Calculated properties

* SrRhP2O8 (space group C2/m, no. 12): DFT-r2SCAN elastic tensor component C44 43.8 GPa, elastic tensor component C55 43.6 GPa, elastic tensor component C66 39.4 GPa, elastic tensor component C15 -19.2 GPa, elastic tensor component C25 -19.1 GPa, elastic tensor component C35 -14.8 GPa
* Sn3YBa4O12 (space group Im-3m, no. 229): DFT-r2SCAN DOS at the Fermi level (SOC included) 0.38 per eV per atom
* AgAsO4 (space group C2/c, no. 15), 600 K: DFT-r2SCAN lattice thermal conductivity (κl) along [100] 5.9 W m-1 K-1, lattice thermal conductivity along the b axis 2.0 W m-1 K-1, lattice thermal conductivity κl in the c direction 4.8 W m-1 K-1
* Rh2Ca5 (space group C2/c, no. 15): DFT-r2SCAN Vzz at the Rh nucleus 2.50 ×10²¹ V/m², asymmetry parameter η of the Rh EFG tensor 0.33
* SnHgK2I4 (space group C2/m, no. 12): r²SCAN+rVV10 m*_DOS (electrons) 1.7 m0, conduction-band effective DOS at 300 K 5.6e+19 cm^-3, CB1–CB2 separation 0.63 eV, hole effective mass mp* 0.92 m0, density of states effective mass of holes 1.6 m0, effective density of states in the valence band at 300 K 4.9e+19 cm^-3
* CaRaI4 (space group P2/c, no. 13): r²SCAN+rVV10 E_hull 46 meV atom⁻¹, E_coh 3.53 eV atom⁻¹, density 4.76 g cm⁻³, SOC-corrected formation energy -1.892 eV atom⁻¹
* AlZr2 (space group I4/mcm, no. 140), +4.5% axial strain along [100] at fixed cross-section: DFT-r2SCAN min. optical phonon freq. at Γ (imag. as negative) 85.45 cm^-1
* Pt2IrFe3 (space group P4/mmm, no. 123): DFT-r2SCAN orbital-resolved DOS at EF for Fe 3d (eV⁻¹ per Fe atom) 0.58, orbital-resolved DOS at EF for Ir 5d (eV⁻¹ per Ir atom) 0.43, orbital-resolved DOS at EF for Pt 5d (eV⁻¹ per Pt atom) 0.25
* PuLaCs2S4 (space group P2/m, no. 10): r²SCAN+rVV10 E_hull 4 meV atom⁻¹, E_coh 4.79 eV atom⁻¹, density 5.16 g cm⁻³, SOC-corrected formation energy -2.062 eV atom⁻¹
* GaNi2Y, (11-20)-oriented slab, slab thickness of about 12 Å, indexed in the ordered cell, Ga atoms nearest the surface replaced with Sn: DFT-HSE06 electronic density of states near the Fermi level (within about 0.2 eV) 0.485 states/eV per atom
* InTi2Sb3 (space group P-4m2, no. 115): DFT-r2SCAN bulk resistivity at room temperature 52.4 μΩ cm
* CaCr2O6 (space group C2/m): DFT-HSE06 largest magnitude of the magnetisation integrated over one Cr-centred atomic sphere 0.82 μB, largest magnitude of the magnetisation integrated over one O-centred atomic sphere 0.12 μB